We ran DFT (r2SCAN) on La2PtGe2 (I4_1/amd) and found that its cell volume is 992.0 Å³ and its number of atoms in the cell is 40.
We ran DFT (r2SCAN) on Ti5SiCN3 (Imm2) and found that its cell volume V (20 atoms) is 218.7 Å³ and its volume per atom is 10.93 Å³.